| crystal | space group | system | functional | remark | result |
|---|---|---|---|---|---|
| tetragonal Dy2AlGe2 | P4/mbm | - | DFT (r2SCAN) | - | electron occupation of the 4p subshell per germanium atom 2.9; barycentre of the filled part of the Ge 4p band referenced to the Fermi energy -3.46 eV |
| CaIr4B4 | P42/n | - | DFT (r2SCAN) | - | ε1 at 633 nm 12; optical dielectric constant (imaginary part, 633 nm) 15 |
| monoclinic Ni3RhSi4 | Pm | - | PBEsol+DMFT at 600 K with a fixed double counting, paramagnetic | - | calculated paramagnetic-phase band gap from dynamical mean-field theory 0.0 eV; mass enhancement m*/m from DFT+DMFT 1.12; Sommerfeld parameter γ per f.u. in dynamical mean-field theory (DMFT) 5.0 mJ/(mol K²); maximum instantaneous local moment along a single axis (DMFT) 1.14 μB; DMFT long-time local moment along one axis in the paramagnetic state, maximum over sites 0.04 μB |
| rhombohedral Nb2Be17 | R-3m | - | r2SCAN + SOC | The undoped crystal's own electrons and holes change the coefficient by 10 μV/K or more up to 10²¹ per cm³ at 300 K, up to 10²¹ at 600 K and up to 10²¹ at 900 K, and the second set's often at heavier doping and lower temperature too. Those values hang on the overlap, and on giving electrons and holes the same relaxation time | σaa/τ at zero doping and T = 300 K 380 ×10¹⁸ per Ω m s; σaa/τ at zero doping and T = 600 K 370 ×10¹⁸ per Ω m s; σaa/τ at zero doping and T = 900 K 350 ×10¹⁸ per Ω m s; σc/τ (undoped, 300 K) 430 ×10¹⁸ per Ω m s; σc/τ (undoped, 600 K) 420 ×10¹⁸ per Ω m s; σc/τ (undoped, 900 K) 410 ×10¹⁸ per Ω m s |
| Sr2TiO3F2 | P4/nmm | (100) surface, 3.8 Å film | SevenNet-l3i5 (machine-learned potential) | - | surface energy σ 0.44 J m-2 |
| sapphire (Al2O3) | - | carbon incorporated on the aluminum sublattice neighboring magnesium incorporated on the aluminum sublattice | hybrid DFT (HSE06) | another spin is within 0.1 eV | total magnetisation (charge state +3) 3 μB |
| orthorhombic ScHfIr4Si2 | Amm2 | - | DFT (r2SCAN) | - | electric field gradient Vzz at Sc -1.21 ×10²¹ V/m²; EFG asymmetry parameter η at the Sc site 0.32; Sc NQCC (absolute value) 6.46 MHz; highest pure quadrupole resonance frequency of scandium 1.37 MHz |
| tetragonal TaNb2Mn | P4/mmm | - | DFT (r2SCAN) | - | average atomic basin volume of tantalum from Bader analysis 18.2 Å3; average atomic basin volume of niobium from Bader analysis 16.9 Å3; average atomic basin volume of manganese from Bader analysis 15.3 Å3 |